Calculated properties

WC gives AuAg4Al (Cmmm) a conventional cell volume of 200.4 Å³ and a number of formula units Z of 2.
DFT (r2SCAN) predicts that Nb3N2 (P-31m) has a cell volume V (80 atoms) of 987.2 Å³ and a volume per atom of 12.34 Å³.
BLYP gives ordered Sr0.75Ca1.25As (C2) a volume of the conventional unit cell of 744.3 Å³ and a number of atoms in the cell of 24.
r2SCAN+rVV10 gives Ta5Se8 (C2/m) a unit cell volume (26 atoms) of 543.9 Å³ and a volume per atom of 20.92 Å³.
r2SCANh predicts that PrSc15In16O48 (R3) has a conventional cell volume (hexagonal axes, 240 atoms) of 2940 Å³.
DFT (PBEsol) gives B7P2As3Sb2 (R3m) a unit cell volume (hexagonal axes) of 594.4 Å³ and a number of atoms in the cell of 42.
BEEF-vdW gives Y4Sb3S (Pmm2) a volume of the unit cell (Z = 1) of 231.3 Å³ and a volume per atom of 28.91 Å³.
PET-OMat-S (machine-learned potential) predicts that ordered In0.5Al0.5P (F-43m) has a unit cell volume of 1504 Å³ and a number of atoms in the cell of 64.
DFT (r2SCAN) gives LuZr2TaPbC3 (P-6m2) a unit cell volume of 248.2 Å³, a number of atoms in the cell of 16 and a volume per atom of 15.51 Å³.
hybrid DFT (HSE06) gives NbMo2In9 (Fmmm) a unit-cell volume of 971.6 Å³, a number of formula units Z of 4 and a volume per atom of 20.24 Å³.
DFT (r2SCAN) predicts that manganese selenite (Pnma) has a unit cell volume of 246.0 Å³ and a number of formula units Z of 4.
DFT (PBEsol) predicts that Cr3Fe3Ir2N2 (Fmmm) (remark: doubtful) has a cell volume of 423.0 Å³, a number of formula units Z of 4 and a volume per atom of 10.58 Å³.
DFT (LDA) gives Cd3Se2Te (P3m1) a unit-cell volume of 176.9 Å³ and a number of formula units Z of 1.
SevenNet-0 (machine-learned potential) predicts that samarium oxysulfide (P-3m1) has a volume of the unit cell (Z = 1) of 90.13 Å³.
DFT (r2SCAN) gives ScSH (P-6m2) a unit-cell volume of 37.54 Å³, a number of formula units Z of 1 and a volume per atom of 12.51 Å³.
DFT (r2SCAN) gives LuScAl2 (Fm-3m) a unit cell volume (Z = 4) of 323.2 Å³.
DFT (PBE) gives TaGe (F-43m) a cell volume V of 200.3 Å³ and a number of atoms in the cell of 8.
DFT (r2SCAN) predicts that Fe3Zn4 (I4/mmm) has a cell volume (Z = 2) of 182.6 Å³.
DFT (PBEsol) predicts that Zr2PtPdGa2 (Amm2) has a cell volume of 199.9 Å³ and a number of atoms in the cell of 12.
DFT (LDA) gives NbWMo (Fmm2) a unit cell volume of 190.0 Å³, a number of formula units Z of 4 and a volume per atom of 15.83 Å³.
SevenNet-l3i5 (machine-learned potential) gives SnZnSeTe (Pm) a unit-cell volume (Z = 1) of 121.6 Å³ and a volume per atom of 30.39 Å³.
r2SCAN+SOC gives WPt5 (P-62m) a unit cell volume (Z = 1) of 91.47 Å³.
DFT (PBE) gives TiNiZn2 (Fm-3m) a volume of the unit cell (Z = 4) of 217.4 Å³.
hybrid DFT (HSE06) gives Y2VO5 (Pnma) a unit cell volume of 420.8 Å³ and a number of atoms in the cell of 32.
DFT (r2SCAN) gives Zr6CuAs2 (P-62m) a conventional cell volume (9 atoms) of 177.9 Å³ and a volume per atom of 19.77 Å³.
LAK predicts that Y3Al4Ge2 (P-62m) has a conventional cell volume of 185.7 Å³ and a number of formula units Z of 1.
PET-OMat-S (machine-learned potential) gives TaCoPtZn (I-4m2) a volume of the conventional unit cell of 114.7 Å³ and a number of formula units Z of 2.
DFT (r2SCAN) gives WVMoCr (P4mm) a unit cell volume (Z = 1) of 56.15 Å³.
r2SCAN+rVV10 predicts that YCr2As3 (Cmcm) has a volume of the unit cell of 444.5 Å³, a number of atoms in the cell of 24 and a volume per atom of 18.52 Å³.
r2SCAN+rVV10 predicts that AgBiTeSe (P3m1) has a volume of the unit cell (4 atoms) of 119.6 Å³.
DFT (PBEsol) gives LaLuV2O8 (I-4m2) a unit cell volume of 330.4 Å³, a number of formula units Z of 2 and a volume per atom of 13.77 Å³.
optPBE-vdW gives BaSrO2 (Cmmm) a conventional cell volume of 405.7 Å³ and a number of formula units Z of 4.